Calculated properties

crystal & symmetry & case & theory & remark & result & expt. \\
\hline
Na$_2$HgSiTe$_4$ & I$\bar{4}$2m, No. 121 & - & HISS & - & theoretical direct band gap 1.718 eV; directionally averaged hole effective mass (harmonic mean) 0.799 m_e; G$_H$ 4.97 GPa; Young's modulus (Voigt–Reuss–Hill average) 14.05 GPa; elastic tensor component C$_{11}$ 34.72 GPa; elastic tensor component C$_{12}$ 27.17 GPa & - \\
RbIn2Sn2Cl7 & Imm2 & - & r2SCAN+rVV10 & - & energy separation ΔE to the next valence band 0.22 eV & - \\
Gd3AlO6 & Cmc21 & (110) surface & r2SCAN+rVV10 & - & γ$_{surf}$ 1.27 J m⁻² & - \\
MgAl$_2$Se$_2$S$_2$ & P2, No. 3 & - & r2SCAN+D3(BJ)-ATM & - & directionally averaged hole effective mass (harmonic mean) 0.996 m_e; maximum zone-centre phonon frequency ω$_{max}$ of the modelled cell 467.8 cm^-1; MgAl$_2$Se$_4$–MgAl$_2$S$_4$ mixing energy (P$\bar{4}$2m endmembers as reference) 3.093 meV/atom & - \\
potassium scandium vanadium chloride (KScVCl$_6$) & P$\bar{3}$1c, No. 163 & - & r2SCAN+U+rVV10 & - & d$_{NN}$(Sc–Cl) 2.49 angstrom; d$_{NN}$(V–Cl) 2.49 angstrom; d$_{NN}$(K–Cl) 3.07 angstrom & - \\
Sc-Rh-Zn-In compound Sc$_2$Rh$_4$ZnIn & R$\bar{3}$m, No. 166 & - & DFT (r2SCAN) & - & mean Bader basin volume V$_{Bader}$ of Sc 9.6 Å^3; mean Bader basin volume V$_{Bader}$ of Rh 19.4 Å^3; mean Bader basin volume V$_{Bader}$ of Zn 12.4 Å^3; mean Bader basin volume V$_{Bader}$ of In 15.6 Å^3 & - \\
La3Ni3Sb4 & I-43d & - & DFT (r2SCAN) & - & d$_{NN}$(Ni–Sb) 2.69 angstrom; d$_{NN}$(La–Ni) 2.99 angstrom & - \\
trimanganese tetroxide (Mn$_3$O$_4$) & I4$_1$/a, No. 88 & - & r2SCAN+U & - & d$_{NN}$(Mn–O) 1.94 angstrom & - \\
HgGa2I2 & R-3m & - & r2SCAN+rVV10 & - & m$_h$* (ab plane) 0.67 m_e; m$_h$* along c 0.72 m_e & - \\
lutetium cadmium selenide (Lu$_2$CdSe$_4$) & Fd$\bar{3}$m, No. 227 & - & r2SCAN+rVV10 & - & net magnetic moment μ 0.00 Bohr magnetons per atom & - \\
YAsSe$_4$ & P$\bar{1}$, No. 2 & - & r2SCAN+rVV10 & - & effective hole mass along a direction 6 degrees from the crystallographic b axis 0.60 m_e; hole effective mass m$_h$* at 10° from [001] 3.8 m_e; hole eff. mass (10° from bc-plane normal) 8.1 m_e & - \\
Sr-Zn-Ga compound Sr$_2$Zn$_3$Ga$_2$ & C2/m, No. 12 & - & DFT (r2SCAN) & - & electric field gradient (EFG) V$_{zz}$ at strontium nuclei 2.40 ×10²¹ V/m²; η of the EFG at Sr 0.42; modulus of the strontium nuclear quadrupole coupling e²Qq/h 17.7 MHz; maximum strontium nuclear quadrupole resonance (NQR) frequency 2.91 MHz; electric field gradient (EFG) V$_{zz}$ at gallium nuclei 4.39 ×10²¹ V/m²; η of the EFG at Ga 0.05 & - \\
Ca-Rh-Ag compound Ca$_4$RhAg & C2/c, No. 15 & - & DFT (r2SCAN) & - & interband contribution to ε$_2$ at 3 eV 5.2; interband contribution to ε$_2$ at 5 eV 3.1 & - \\
Ba$_3$P$_6$O$_6$N$_8$ & P$\bar{3}$, No. 147 & substitutional Si impurity at the N site (Si$_{\mathrm{N}}$), at (x, y, z) = (0.02, 0.33, 0.4), Wyckoff 6g & r2SCAN with HSE06 band edges & - & number of unpaired electrons in the +3 charge state 0.00; number of unpaired electrons in the +2 charge state 1; number of unpaired electrons in the +1 charge state 0.00; number of unpaired electrons in the 0 charge state 1; number of unpaired electrons in the -1 charge state 0.00 & - \\
zirconium pentatelluride (ZrTe$_5$) & Cmcm, No. 63 & - & r2SCAN+SOC & The undoped crystal's own electrons and holes change the coefficient by 10 μV/K or more up to 10¹⁹ per cm³ at 300 K, up to 10²⁰ at 600 K and up to 10²⁰ at 900 K, and the second set's often at heavier doping and lower temperature too. Those values, of which some even have their sign reversed, hang on the gap, and on giving electrons and holes the same relaxation time. r2SCAN usually makes a gap too narrow. HSE06 gives these bands a gap of 0.07 eV & intrinsic carrier concentration n$_i$ at T = 300 K 3.7e+18 cm^-3; intrinsic carrier concentration n$_i$ at T = 600 K 2.4e+19 cm^-3; intrinsic carrier concentration n$_i$ at T = 900 K 6.6e+19 cm^-3 & - \\
cubic thallous iodide & - & - & PBE0, of the electrons alone, at long wavelengths & - & n$_{max}$ − n$_{min}$ 0.000; refractive index 2.428 & refractive index 2.78 (CsCl type, at 589 nm, approximate) \\
YScSe3 & Pnma & no spin & r2SCAN+rVV10 & - & volume per atom 24.0 Å³ per atom & - \\
cesium iron hafnium sulfide (CsFeHfS$_3$) & P$\bar{1}$, No. 2 & - & DFT (r2SCAN) & - & Cs 5p electron count per atom (filled states) 6.0; centroid of the occupied Cs 5p PDOS (E$_{VBM}$ = 0) -9.57 eV; Fe 3d electron count per atom (filled states) 6.6; centroid of the occupied Fe 3d PDOS (E$_{VBM}$ = 0) -2.61 eV; Hf 5d electron count per atom (filled states) 2.7; S 3p electron count per atom (filled states) 4.8 & - \\
BaSmCuS3 & Cmcm & - & r2SCAN+SOC & - & σ$_{aa}$/τ at zero doping and T = 900 K 0.0024 ×10¹⁸ per Ω m s; undoped conductivity σ along lattice vector b divided by scattering time τ at 900 K 0.00097 ×10¹⁸ per Ω m s; intrinsic c-axis conductivity normalised by the relaxation time τ at 900 K 0.00095 ×10¹⁸ per Ω m s & - \\
Pm-3m Pd3Sn(110) on I-42d CuBSe2(101) & - & - & r2SCAN+rVV10 & this method failed a lab check: work of separation & work of separation per unit area 1.80 J m⁻² & - \\
Ba-Pt-Ag-In compound Ba$_2$PtAg$_3$In$_4$ & P$\bar{4}$m2, No. 115 & - & DFT (r2SCAN) & - & electric field gradient (EFG) V$_{zz}$ at barium nuclei -1.31 ×10²¹ V/m²; η of the EFG at Ba 0.20; modulus of the barium nuclear quadrupole coupling e²Qq/h 7.48 MHz; maximum barium nuclear quadrupole resonance (NQR) frequency 3.76 MHz & - \\
rubidium magnesium vanadium bromide (Rb$_2$MgVBr$_6$) & R$\bar{3}$m, No. 166 & - & r2SCAN+U+rVV10 & - & electric field gradient (EFG) V$_{zz}$ at vanadium nuclei -0.028 ×10²¹ V/m²; η of the EFG at V 0.09; modulus of the vanadium nuclear quadrupole coupling e²Qq/h 0.036 MHz; maximum vanadium nuclear quadrupole resonance (NQR) frequency 0.008 MHz & - \\
SnS monolayer/IrTe$_2$ & - & - & r2SCAN+rVV10 & - & unrelaxed work of separation W$_{sep}$ 0.408 J m⁻²; height of the monolayer above the substrate surface 3.155 angstrom; contact work function 5.140 eV & - \\
V$_2$Te$_2$O$_9$ & Fdd2, No. 43 & - & DFT (r2SCAN) & - & hull distance 0.0 meV/atom; cohesive energy per atom 4.86 eV/atom; mass per unit volume 4.80 g/cm³; ΔE$_f$ with SOC -1.815 eV/atom & - \\
Ba2Zn3Ga4Ge & P-4m2 & - & DFT (r2SCAN) & - & formation enthalpy -0.40 eV/atom & - \\
nickel iron selenide (NiFeSe$_2$) & P$\bar{4}$m2, No. 115 & - & r2SCAN-L & not the ground state & net magnetic moment μ 0.74 Bohr magnetons per atom & - \\
Ba-Sc-In compound BaScIn & P4/nmm, No. 129 & - & DFT (r2SCAN) & - & plasma frequency 0.37 eV; root mean square (RMS) electron velocity on the Fermi surface 2.56 ×10⁵ m/s; lowest free-carrier plasma energy 0.23 eV; maximum plasma frequency 0.42 eV; electrical resistivity times electron mean free path (ρ·λ) for transport along the best axis 958 ×10⁻¹⁶ Ω m² & - \\
Nb2OTe4Cl10 & P-1 & - & r2SCAN+rVV10 & - & hole effective mass m$_h$* at 5° from [001] 1.4 m_e; hole mass 18° off [1$\bar{1}$0] 4.0 m_e; hole mass 13° off [110] 12 m_e & - \\
Zr2TeSe & P4mm & - & DFT (r2SCAN) & - & CIE 1976 lightness 74; colour parameter a* -2; CIE b* 7; metric chroma C*$_{ab}$ 7 & - \\
AgInGeS4 & I-4 & - & DFT (r2SCAN) & - & C11 50.7 GPa; C12 25.1 GPa; C13 28.7 GPa; C33 50.0 GPa; C44 25.3 GPa; C66 28.3 GPa & - \\
BiCu2GaSe4 & I-42m & - & DFT (r2SCAN) & - & powder d$_{eff}$ 38.0 pm/V; largest nonlinear optical coefficient d with fundamental and second harmonic polarised in the same direction 51.9 pm/V; Miller's delta 0.042 pm/V & - \\
Sr-Ag-Au compound SrAg$_3$Au & Cmcm, No. 63 & - & DFT (r2SCAN) & - & theoretical E$_g$ 0.00 eV & - \\